With PBEsol, with independent particles, we obtain for Sc6SbSe4 (space group Cmcm) (gap: HSE06, wavelength: 365, period: 100, width: 30, height: 150) a film refractive index at 365 nm of 2.49 and an optical constant k of the film at 365 nm of 1.42.